| Formula | Space group | Functional | Result |
|---|---|---|---|
| Pb2SnTiO6 | P4mm | PBE | volume of the unit cell (Z = 1) 147.2 Å³ |
| orthorhombic Hf2 Ir8 Ti1 Zn4 Zr1 | Imm2 | r2SCAN | conventional cell volume (32 atoms) 486.7 Å³; volume per atom 15.21 Å³ |
| orthorhombic C4 Mo1 Nb2 Ta1 | Pmmm | r2SCAN+D3(BJ)-ATM | cell volume V (Z = 1) 87.43 Å³ |
| cubic Ca1 Cd3 F12 Rb4 | Im-3m | r2SCAN | volume of the conventional unit cell 692.4 Å³; number of formula units Z 2 |